DFT results

Task: estimate the PBEsol result for Ba<sub>4</sub>Te<sub>3</sub>Se (Pm-3m, cubic).
Answer: min. optical phonon freq. at Γ (imag. as negative) 41.40 cm⁻¹, average high-frequency dielectric constant 6.086, orientationally averaged refractive index in the long-wavelength limit 2.467 and n<sub>e</sub> − n<sub>o</sub> 0.000

Q: What does r²SCAN give for BaAuSn<sub>3</sub> (I4mm, tetragonal)?
A: The nearest-neighbour bond length d(Au–Sn) is 2.73 angstrom and the nearest-neighbour bond length d(Ba–Sn) is 3.75 angstrom.

Q: What does r²SCAN give for Rh<sub>6</sub>Zn<sub>5</sub>In (Immm, orthorhombic)?
A: The DOS at E<sub>F</sub> is 0.42 per eV per atom.

Q: What does vdW-DF3-opt2 give for PdSeS (P2<sub>1</sub>2<sub>1</sub>2<sub>1</sub>, orthorhombic)?
A: The crystal density is 5.95 g/cm^3, the ΔE vs. competing phases is 35 meV atom⁻¹ and the N(E<sub>F</sub>) is 0.11 per eV per atom.

Q: What does HSE06 give for HfHgS<sub>2</sub> (P3m1, trigonal) (remark: doubtful: it includes the strain energy of another functional's geometry)?
A: The enthalpy of formation is -1.3 eV atom⁻¹.

Q: What does r²SCAN give for DyAsS (Pnma)?
A: The elastic shear modulus is 62.1 GPa, the Young's modulus is 152 GPa, the Poisson's ratio σ is 0.22, the crystal density is 7.22 g/cm^3, the modulus of hydrostatic compression is 90.6 GPa and the A^U is 0.46.

Q: What does r2SCAN+U+rVV10 give for MnTa2F12 (P-1)?
A: The exfoliation energy normalised by in-plane area is 17.3 meV/Å^2, the exfoliation energy is 28 meV atom⁻¹ and the monolayer E<sub>vac</sub> − E<sub>VBM</sub> is 8.24 eV.

Task: estimate the r2SCAN+rVV10 result for RbTlHgTe<sub>2</sub> (P2/c, monoclinic).
Answer: nearest-neighbour bond length d(Hg–Te) 2.67 angstrom, nearest-neighbour bond length d(Tl–Te) 3.16 angstrom and nearest-neighbour bond length d(Rb–Te) 3.66 angstrom

Q: What does HSE06 give for CaGaIO<sub>6</sub> (P-31c, trigonal)?
A: The computed smallest direct band-gap energy E<sub>g</sub>,dir is 4.80 eV, the computed SOC-corrected band gap is 4.73 eV and the computed SOC-corrected minimum direct gap is 4.80 eV.

Q: What does r²SCAN give for Rb<sub>3</sub>LaAc<sub>2</sub>O<sub>6</sub> (C2/m, monoclinic)?
A: The computed SOC-corrected minimum direct gap is 3.54 eV.

Q: What does HSE06 give for CdHfO<sub>3</sub> (Cmcm, orthorhombic) (on the lattice of CaHfO3)?
A: The nearest-neighbor distance averaged over all atoms is 2.136 angstrom and the mean Cd-site bond distance (CN = 8) is 2.506 angstrom.

Q: What does r2SCAN with HSE06 band edges give for an oxygen vacancy defect (Vac<sub>O</sub>) in Zr<sub>3</sub>O<sub>3</sub>N<sub>2</sub> (Cm, monoclinic) (site 2a at 0.9 0 0.55, in the growth that favours it most) (remark: further charges may be stable)?
A: The formation energy (charge +2, Fermi level at VBM) is -2.83 eV and the formation energy (charge 0, Fermi level at VBM) is 2.27 eV.

Task: estimate the r²SCAN result for HfZrC (Pmn21) (on the lattice of HfTiC).
Answer: N(E) within ~0.2 eV of E<sub>F</sub> 0.578 states/eV per atom and product of resistivity and electron mean free path, averaged over directions 11.68 10⁻¹⁶ Ω m²

Q: What does r2SCAN with HSE06 band edges give for substitutional vanadium on the gallium site in Ga<sub>2</sub>Si<sub>2</sub>O<sub>7</sub> (P2<sub>1</sub>/c, monoclinic)?
A: The (+2/+1) double donor level above the valence band is 0.98 eV, the (+2/+1) double donor level below the conduction band is 4.85 eV, the (+1/0) donor level above the valence band is 2.95 eV, the (+1/0) donor level below the conduction band is 2.88 eV and the (0/−1) acceptor level above the valence band is 5.17 eV.

Task: estimate the r²SCAN result for ScCu4Zn (F-43m).
Answer: electric field gradient V<sub>zz</sub> at Sc 0.00 ×10²¹ V/m², electric field gradient V<sub>zz</sub> at Cu -5.94 ×10²¹ V/m², electric field gradient asymmetry η at the copper nucleus 0.00, absolute value of the nuclear quadrupole coupling constant of copper 31.6 MHz, highest Cu NQR frequency 15.8 MHz and electric field gradient V<sub>zz</sub> at Zn 0.00 ×10²¹ V/m²

Task: estimate the r²SCAN result for Ti<sub>8</sub>Fe<sub>16</sub>AlSi<sub>7</sub> (Fm-3m, cubic).
Answer: enthalpy of formation -0.5 eV atom⁻¹

Q: What does PBEsol give for Hf<sub>2</sub>MoCd (P4/mmm, tetragonal)?
A: The Debye temperature derived from elastic moduli is 254.6 K.

Q: What does LAK give for BaTeSe<sub>2</sub> (P4mm, tetragonal)?
A: The computed bandgap is 0.0 eV.

Task: estimate the PET-OMat-S (machine-learned potential) result for YPd2Al3 (P6/mmm) (+3% biaxial strain in the (10-10) plane).
Answer: min. optical phonon freq. at Γ (imag. as negative) 57.37 cm⁻¹

Task: estimate the PBEsol+DMFT at 600 K with a fixed double counting, paramagnetic result for Ni5Ir (C2/m).
Answer: DMFT-calculated electronic gap of the paramagnet 0.0 eV, mass enhancement m*/m from DFT+DMFT 1.60, γ<sub>DMFT</sub> per f.u. 42.9 mJ/(mol K²), maximum DMFT instantaneous local moment √⟨m_z²⟩ 1.06 μ_B and largest long-lived local moment along one axis in paramagnetic DMFT 0.25 μ_B

Q: What does r²SCAN give for Bi2Ru2O7 (Fd-3m)?
A: The crystal density is 8.82 g/cm^3, the ΔE vs. competing phases is 8 meV atom⁻¹, the E<sub>coh</sub> is 4.59 eV atom⁻¹ and the N(E<sub>F</sub>) is 0.24 per eV per atom.

Task: estimate the HSE06 result for Rb2MgZnF6 (P4/mmm).
Answer: computed smallest direct band-gap energy E<sub>g</sub>,dir 8.16 eV and computed SOC-corrected band gap 7.67 eV

Q: What does r2SCAN+rVV10 with HSE06 band edges give for substitutional nitrogen on the selenium site (N<sub>Se</sub>) in rock-salt BaSe (Fm-3m, cubic)?
A: The FWHM at 300 K of the luminescence from hole capture by a centre of charge -1 is 0.43 eV.

Task: estimate the r²SCAN result for Ta<sub>2</sub>NiRh<sub>2</sub> (Cmc2<sub>1</sub>, orthorhombic).
Answer: atomic volume 15 A^3/atom